- MgO [Fm-3m], C on Mg's site: DD-RSH-CAM (remark: further charges may be stable) (2+/1+) level relative to the valence band maximum 4.54 eV, (2+/1+) level's depth below the conduction band minimum 4.03 eV, (1+/0) level relative to the valence band maximum 5.55 eV, (1+/0) level's depth below the conduction band minimum 3.02 eV, (0/2-) level relative to the valence band maximum 6.07 eV, (0/2-) level's depth below the conduction band minimum 2.50 eV
- CoFe2CrP2 [Pmc21]: DFT (r2SCAN) Cr-site Vzz -2.26 ×10²¹ V/m², asymmetry parameter of the electric field gradient at Cr 0.68, absolute value of the nuclear quadrupole coupling constant of chromium 8.18 MHz, highest NQR transition frequency for Cr 4.40 MHz, Co-site Vzz 2.22 ×10²¹ V/m², asymmetry parameter of the electric field gradient at Co 0.79
- Sn2AgNi2 [P3m1]: OFR2 heat of formation -0.14 eV atom⁻¹
- MoCs2O2S2 [P21/c]: r2SCAN+rVV10 stiffness coefficient c46 -0.7 GPa
- C17H40N8O10 [C2]: DFT (r2SCAN) band gap Eg neglecting spin-orbit coupling (r2SCAN) 5.08 eV
- RbHI2 [C2/c]: DFT-LDA volume 37.1 Å3/atom
- Ba6Ge2NF [P21/c]: r2SCAN+rVV10 energy above the convex hull 0.0 meV atom⁻¹, crystal binding energy relative to isolated atoms 3.95 eV atom⁻¹, crystallographic density Dx 5.26 g/cc
- interface between PdTa and a-Al2O3: r2SCAN with HSE06 band edges (remark: a learned potential made the glass; doubtful) ΦBp 4.08 eV
- Al2Cu2Pd2ZrHf [P-4m2], Si atom occupying an Al lattice site (Si_Al) (site 1 of 2), site fraction 1/8: DFT (r2SCAN) unit-cell parameter a 4.450 angstrom, lattice parameter c 6.299 angstrom, avg. dopant–NN distance (8 neighbors) 2.707 angstrom, ΔV_atom/V_atom -0.480 %
- Ir4VSc3 [R-3m]: DFT (PBEsol) heat of formation -0.74 eV atom⁻¹
- Zr2BeSrN4 [Cmcm]: hybrid DFT (HSE06) calculated minimum direct band gap 1.70 eV, calculated band gap including spin-orbit coupling 1.47 eV
- RhPd [I41/amd]: WC volume 14.2 Å3/atom